{"compound": "GeScBiTe₄", "space_group": "I4̄m2", "method": "GGA-PBEsol", "unit-cell volume (14 atoms) [Å³]": 429.3}
{"compound": "FeAl2Si", "space_group": "P63/mmc", "method": "HSE", "volume of the conventional unit cell (8 atoms) [Å³]": 103.4}
{"compound": "ZnAlCrO4", "space_group": "Imma", "method": "r²SCAN+U", "unit cell volume (28 atoms) [Å³]": 276.4}
{"compound": "Cd₃HgS₂Te₂", "space_group": "R3m", "method": "GGA-PBEsol", "cell volume (hexagonal axes) [Å³]": 704.0, "number of atoms in the cell": 24}